First-principles data

| formula | space group | functional | worst-axis resistivity scaling figure of merit ρ0 × λ [×10⁻¹⁶ Ω m²] |
|---|---|---|---|
| La2Rh2Al3 | C2/m | r2SCAN | 25.6 |